{"formula": "C14H18N2O5Zn", "sg": "C2/c", "xc": "r2SCAN+rVV10", "electrons per atom (filled shells, N 2p)": 3.6, "band centre from the valence band top (filled shells, N 2p) [eV]": -5.07, "electrons per atom (filled shells, H 1s)": 0.7, "band centre from the valence band top (filled shells, H 1s) [eV]": -6.07, "electrons per atom (filled shells, Zn 3d)": 10, "band centre from the valence band top (filled shells, Zn 3d) [eV]": -4.81}
{"formula": "RuIrGa2", "sg": "Fm-3m", "xc": "r2SCAN", "electrons per atom (filled shells, Ru 4d)": 7.5, "band centre from the Fermi level (filled shells, Ru 4d) [eV]": -2.13, "electrons per atom (filled shells, Ir 5d)": 8.1, "band centre from the Fermi level (filled shells, Ir 5d) [eV]": -2.97, "electrons per atom (filled shells, Ga 4s)": 0.9, "band centre from the Fermi level (filled shells, Ga 4s) [eV]": -7.90}